Simulation summary

Calculations on Sc8Ge3Te4Se [R-3m] with r2SCAN yield a CIE L* of 68, a CIELAB a* (+ red, − green) of 5, a CIE b* of 1 and a chroma (C*ab) of 5. With r2SCAN+rVV10, we obtain for a neutral vacant Bi site in AgBi6S9 [C2/m] (Wyckoff 4i, x = 0.35, y = 0, z = 0.43, bismuth-rich growth) an unrelaxed E_form of -0.06 eV and a net magnetic moment change Δμ of 0.0 μB. With r2SCAN+D4+SOC, we obtain for the (10-11) surface of CdO [P63/mmc] (8.2 Å slab) (remark: doubtful: it includes the strain energy of another functional's geometry) a γ_surf of 1.18 J m⁻². In the lab, CdO (Fm-3m) shows a mean surface energy of 0.5 J/m² (rough surface enthalpy from heat of dissolution of powder, heat of solution calorimetry). With isotropic Eliashberg theory in r2SCAN, we obtain for Hf3AlC [Cmcm] a superconducting transition temperature from isotropic Eliashberg theory of 0.2 K. With r2SCAN, we obtain for Ca8Mg2Ir [C2/m] a CIE L* of 81, a CIELAB a* (+ red, − green) of -1, a CIE b* of 6 and a chroma (C*ab) of 7. With LDA, we obtain for NaS [C2/m] a theoretical E_gap of 1.20 eV. Calculations on InAlSn2 [P4/mmm] with r2SCAN yield a stiffness matrix element C11 of 54.9 GPa, a stiffness matrix element C12 of 45.4 GPa, a stiffness matrix element C13 of 41.6 GPa, a stiffness matrix element C33 of 53.8 GPa, a stiffness matrix element C44 of 11.6 GPa and a stiffness matrix element C66 of 3.1 GPa. With r2SCAN, we obtain for Zr2Cu3Al [P63/mmc] a magnetic polarization J of 0.29 T and a spin polarisation at the Fermi level of 26 %.